| compound | symmetry | system | theory | remark | result | expt. |
|---|---|---|---|---|---|---|
| cubic V3Mo | Fm-3m | - | PET-OMAD-S (machine-learned potential) | - | mean linear expansion coefficient α at 300 K 8.163 ppm/°C; overall Grueneisen parameter (T = 300 K) 1.603; heat capacity Cp at 300 K 93.48 J/(mol K); entropy (298.15 K) 115.32 J/(mol K) | - |
| trigonal Hf2Mn4Al3 | P-3m1 | at the lattice parameters of Ti2Mn4Al3 | PBEsol+DMFT | - | electronic specific heat coefficient 64.062 mJ/(mol K²) | - |
| cubic NiGaP | F-43m | - | r2SCAN meta-GGA | - | minimum optical phonon frequency ω_min at the Γ point (imaginary modes negative) 213.3 cm-1; mean linear expansion coefficient α at 300 K 13.48 ppm/°C; overall Grueneisen parameter (T = 300 K) 1.973; heat capacity Cp at 300 K 71.07 J/(mol K); entropy (298.15 K) 90.27 J/(mol K) | - |
| low-temperature phase manganese bismuth (MnBi) | - | - | r2SCAN meta-GGA | - | vib. entropy (50 K) 16.2 J/(mol K); vib. entropy (100 K) 39.0 J/(mol K); vib. entropy (200 K) 69.4 J/(mol K); vib. entropy (298 K) 88.6 J/(mol K); vib. entropy (600 K) 122.8 J/(mol K); vib. entropy (1000 K) 148.2 J/(mol K) | - |
| amorphous C53H47 (ρ = 1.506 g/cm³) | - | - | r2SCAN+rVV10 | a learned potential made the glass | vibrational entropy S_vib at 300 K 0.767 k_B per atom; ZPE 230 meV per atom | - |
| CsNa4Au3F12 | Im-3 | - | r2SCAN meta-GGA | - | energy above hull (E_hull) 60 meV per atom; atomization energy per atom 3.37 eV atom⁻¹; D(EF) 0.76 per eV per atom; band-structure Sommerfeld coefficient γ_band 36.0 mJ/(mol K²); density 5.83 g cm⁻³; heat of formation with spin-orbit effects included -2.091 eV atom⁻¹ | - |
| tetragonal LuCoC | P4_2/mmc | - | r2SCAN meta-GGA | - | energy above hull (E_hull) 0.0 meV per atom; D(EF) 0.34 per eV per atom; band-structure Sommerfeld coefficient γ_band 2.40 mJ/(mol K²); density 9.55 g cm⁻³ | - |
| orthorhombic Hf3NiC | Cmcm | - | r2SCAN meta-GGA | - | energy above hull (E_hull) 10 meV per atom; atomization energy per atom 6.93 eV atom⁻¹; D(EF) 0.62 per eV per atom; band-structure Sommerfeld coefficient γ_band 7.25 mJ/(mol K²); density 12.56 g cm⁻³; heat of formation with spin-orbit effects included -0.660 eV atom⁻¹ | - |
| spinel trinickel tetrasulfide (Ni3S4) | - | - | r2SCAN meta-GGA | - | heat capacity at constant volume (50 K) 19.6 J/(mol K); heat capacity at constant volume (100 K) 70.0 J/(mol K); heat capacity at constant volume (200 K) 130.9 J/(mol K); heat capacity at constant volume (298 K) 152.6 J/(mol K); heat capacity at constant volume (600 K) 168.7 J/(mol K); heat capacity at constant volume (1000 K) 172.2 J/(mol K) | heat capacity 164.8 J/(mol K) (298 K) |
| tetragonal TiAuAl2 | P4/mmm | - | PBEsol+DMFT | - | electronic specific heat coefficient 5.312 mJ/(mol K²) | - |
| tetragonal Ni2RhZnN | P4/mmm | - | r2SCAN meta-GGA | - | energy above hull (E_hull) 56 meV per atom; atomization energy per atom 4.32 eV atom⁻¹; D(EF) 0.76 per eV per atom; band-structure Sommerfeld coefficient γ_band 9.00 mJ/(mol K²); density 8.89 g cm⁻³ | - |
| orthorhombic V3InN | Cmcm | - | PBEsol+DMFT | - | electronic specific heat coefficient 16.155 mJ/(mol K²) | - |
| tetragonal Mg6CuAg | I4/mmm | - | r2SCAN meta-GGA | - | energy above hull (E_hull) 48 meV per atom; atomization energy per atom 2.18 eV atom⁻¹; D(EF) 0.29 per eV per atom; band-structure Sommerfeld coefficient γ_band 5.44 mJ/(mol K²); density 3.38 g cm⁻³ | - |
| SrPd5Sn3 | Cmcm | - | r2SCAN meta-GGA | - | energy above hull (E_hull) 40 meV per atom; atomization energy per atom 4.17 eV atom⁻¹; D(EF) 0.44 per eV per atom; band-structure Sommerfeld coefficient γ_band 9.36 mJ/(mol K²); density 8.49 g cm⁻³; heat of formation with spin-orbit effects included -0.603 eV atom⁻¹ | - |
| tetragonal Zr4CoPt | I422 | - | PBEsol+DMFT | - | electronic specific heat coefficient 23.322 mJ/(mol K²) | - |
| tetragonal CoAs2O4 | P4_2/mbc | - | r2SCAN+U, quasi-harmonic to first order, at constant pressure, with the electrons' part, if any | - | heat capacity at constant pressure at 300 K (r2SCAN+U) 137.9 J/(mol K) | - |
| tetragonal Ti5ZnGa2 | I4/mmm | - | PBEsol+DMFT | - | electronic specific heat coefficient 25.352 mJ/(mol K²) | - |
| orthorhombic ordered MgGa2.5Al0.5 | Pbam | - | r2SCAN meta-GGA | - | energy above hull (E_hull) 84 meV per atom; atomization energy per atom 2.69 eV atom⁻¹; D(EF) 0.33 per eV per atom; band-structure Sommerfeld coefficient γ_band 3.08 mJ/(mol K²); density 4.99 g cm⁻³ | - |
| tetragonal LaPdBN | P4/nmm | - | r2SCAN meta-GGA | - | energy above hull (E_hull) 50 meV per atom; atomization energy per atom 5.87 eV atom⁻¹; D(EF) 0.39 per eV per atom; band-structure Sommerfeld coefficient γ_band 3.68 mJ/(mol K²); density 7.74 g cm⁻³ | - |
| tetragonal VMnAl | I4mm | - | r2SCAN meta-GGA | - | atomization energy per atom 4.16 eV atom⁻¹; D(EF) 0.31 per eV per atom; band-structure Sommerfeld coefficient γ_band 2.19 mJ/(mol K²); density 5.28 g cm⁻³ | - |
| tetragonal YAu2ZnAl | I-4m2 | - | r2SCAN meta-GGA | - | energy above hull (E_hull) 29 meV per atom; atomization energy per atom 3.88 eV atom⁻¹; D(EF) 0.47 per eV per atom; band-structure Sommerfeld coefficient γ_band 5.55 mJ/(mol K²); density 9.84 g cm⁻³; heat of formation with spin-orbit effects included -0.703 eV atom⁻¹ | - |
| orthorhombic La3GaTe2 | Fddd | - | r2SCAN+rVV10 | - | energy above hull (E_hull) 33 meV per atom; atomization energy per atom 4.91 eV atom⁻¹; D(EF) 0.35 per eV per atom; band-structure Sommerfeld coefficient γ_band 4.92 mJ/(mol K²); density 6.19 g cm⁻³; heat of formation with spin-orbit effects included -1.449 eV atom⁻¹ | - |
| orthorhombic CdSnAsP | I2_12_12_1 | element: Sn | a learned potential, harmonic, on a structure that the potential relaxed and DFT didn't | - | upper-to-lower edge frequency ratio of the lowest phonon band gap (machine-learning potential, 1 if no gap) 1.12; zero-point energy from a machine-learned potential 32.8 meV per atom; S_vib (298 K, MLIP) 141.6 J/(mol K); centroid of the Sn partial VDOS from a machine-learned force field (MLFF) 138 cm-1; MLIP-predicted per-axis RMS thermal displacement of Sn atoms at 298 K 0.098 Å | - |
| Ga3Se4 | Pnnm | - | PET-MAD, harmonic, on a structure that the potential relaxed and DFT didn't | - | upper-to-lower edge frequency ratio of the lowest phonon band gap (machine-learning potential, 1 if no gap) 1.18; zero-point energy from a machine-learned potential 29.1 meV per atom; S_vib (298 K, MLIP) 259.7 J/(mol K) | - |
| monoclinic UCl3·6H2O | P2/c | - | r2SCAN+rVV10 | - | vib. entropy (50 K) 46 J/(mol K); vib. entropy (100 K) 128 J/(mol K); vib. entropy (200 K) 273 J/(mol K); vib. entropy (298 K) 387 J/(mol K); vib. entropy (600 K) 636 J/(mol K); vib. entropy (1000 K) 847 J/(mol K) | - |
| cubic Sc3BSn | Pm-3m | - | PET-OMAD-S (machine-learned potential) | - | mean linear expansion coefficient α at 300 K 8.477 ppm/°C; overall Grueneisen parameter (T = 300 K) 1.151; heat capacity Cp at 300 K 109.95 J/(mol K); entropy (298.15 K) 138.85 J/(mol K) | - |
| YMn3B2 | P6/mmm | - | r2SCAN meta-GGA | - | energy above hull (E_hull) 59 meV per atom; atomization energy per atom 4.68 eV atom⁻¹; D(EF) 0.58 per eV per atom; band-structure Sommerfeld coefficient γ_band 8.16 mJ/(mol K²); density 6.20 g cm⁻³ | - |
| rhombohedral ScH2Br | R-3m | - | r2SCAN+rVV10 | - | heat capacity at constant volume (50 K) 12.0 J/(mol K); heat capacity at constant volume (100 K) 30.0 J/(mol K); heat capacity at constant volume (200 K) 46.4 J/(mol K); heat capacity at constant volume (298 K) 57.2 J/(mol K); heat capacity at constant volume (600 K) 80.0 J/(mol K); heat capacity at constant volume (1000 K) 91.2 J/(mol K) | - |
| orthorhombic CdGaON | Pca2_1 | - | r2SCAN meta-GGA | - | heat capacity at constant volume (50 K) 17.2 J/(mol K); heat capacity at constant volume (100 K) 36.8 J/(mol K); heat capacity at constant volume (200 K) 63.2 J/(mol K); heat capacity at constant volume (298 K) 77.6 J/(mol K); heat capacity at constant volume (600 K) 92.8 J/(mol K); heat capacity at constant volume (1000 K) 97.2 J/(mol K) | - |
| rhombohedral Y2CSe | R3m | - | r2SCAN meta-GGA | - | heat capacity at constant volume (50 K) 20.8 J/(mol K); heat capacity at constant volume (100 K) 53.6 J/(mol K); heat capacity at constant volume (200 K) 80.4 J/(mol K); heat capacity at constant volume (298 K) 89.6 J/(mol K); heat capacity at constant volume (600 K) 96.8 J/(mol K); heat capacity at constant volume (1000 K) 98.8 J/(mol K) | - |
| Y5Ir2 | C2/c | - | r2SCAN meta-GGA | - | energy above hull (E_hull) 0.0 meV per atom; atomization energy per atom 5.66 eV atom⁻¹; D(EF) 0.92 per eV per atom; band-structure Sommerfeld coefficient γ_band 15.12 mJ/(mol K²); density 7.45 g cm⁻³; heat of formation with spin-orbit effects included -0.679 eV atom⁻¹ | - |
| rhombohedral Sr3Pd7Sn2 | R-3m | - | r2SCAN meta-GGA | - | energy above hull (E_hull) 48 meV per atom; atomization energy per atom 4.03 eV atom⁻¹; D(EF) 0.41 per eV per atom; band-structure Sommerfeld coefficient γ_band 11.5 mJ/(mol K²); density 8.24 g cm⁻³; heat of formation with spin-orbit effects included -0.643 eV atom⁻¹ | - |